DFT results

RhCoAl2 [P4/mmm] by GGA-PBEsol → volume of the unit cell 49.32 Å³, number of formula units Z 1